DFT (r2SCAN) run on ZrFeCoSi (P4₂22, No. 93), on the lattice of TiFeCoSi finished: D(E) averaged from about 0.4 eV below to about 0.4 eV above EF = 0.718 states/eV per atom
r²SCAN+U shifted to the HSE06 gap run on LaCrWO₆ (P3̄1c, No. 163) finished: long-wavelength index of refraction = 2.11, clamped-ion dielectric permittivity ε(∞) = 4.44, refractive index at 589 nm = 2.17, birefringence in the long-wavelength limit = 0.065, birefringence at a wavelength of 589 nm = 0.074, Vd = 24